Formula & Symmetry & Method & Br EFG V$_{zz}$ [10²¹ V/m²] & Br quadrupolar asymmetry parameter η$_Q$ & ν$_{NQR}$(⁷⁹Br) [MHz] & Quadrupole coupling constant (QCC) of bromine-79 [MHz] \\
\hline
hexagonal Br6 Cl3 Cs1 Pd2 & P$\bar{6}$m2 & r2SCAN+rVV10 & 78.88 & 0.02 & 294.4 & 588.76 \\